{"formula": "Ca4BiAsO", "sg": "No. 107", "case": "holes", "xc": "HSE06 + SOC", "thermoelectric power (TEP) at 900 K with doping of 1e+18 per cubic centimetre [μV/K]": 547, "thermoelectric power (TEP) at 900 K with doping of 1e+19 per cubic centimetre [μV/K]": 352, "thermoelectric power (TEP) at 900 K with doping of 1e+20 per cubic centimetre [μV/K]": 177, "thermoelectric power (TEP) at 900 K with doping of 1e+21 per cubic centimetre [μV/K]": 82}
{"formula": "La6MgSn2S14", "sg": "No. 143", "case": "holes", "xc": "HSE06 + SOC", "thermoelectric power (TEP) at 900 K with doping of 1e+18 per cubic centimetre [μV/K]": 665, "thermoelectric power (TEP) at 900 K with doping of 1e+19 per cubic centimetre [μV/K]": 467, "thermoelectric power (TEP) at 900 K with doping of 1e+20 per cubic centimetre [μV/K]": 276, "thermoelectric power (TEP) at 900 K with doping of 1e+21 per cubic centimetre [μV/K]": 120}
{"formula": "R-diniobium pentoxide", "case": "holes", "xc": "r2SCAN + SOC", "thermoelectric power (TEP) at 900 K with doping of 1e+18 per cubic centimetre [μV/K]": 828, "thermoelectric power (TEP) at 900 K with doping of 1e+19 per cubic centimetre [μV/K]": 630, "thermoelectric power (TEP) at 900 K with doping of 1e+20 per cubic centimetre [μV/K]": 432, "thermoelectric power (TEP) at 900 K with doping of 1e+21 per cubic centimetre [μV/K]": 240}
{"formula": "scandium(III) selenite", "sg": "No. 176", "case": "holes", "xc": "r2SCAN + SOC", "remark": "The holes are so heavy that they may hop rather than move in bands, which the calculation assumes", "thermoelectric power (TEP) at 900 K with doping of 1e+18 per cubic centimetre [μV/K]": 829, "thermoelectric power (TEP) at 900 K with doping of 1e+19 per cubic centimetre [μV/K]": 631, "thermoelectric power (TEP) at 900 K with doping of 1e+20 per cubic centimetre [μV/K]": 432, "thermoelectric power (TEP) at 900 K with doping of 1e+21 per cubic centimetre [μV/K]": 232}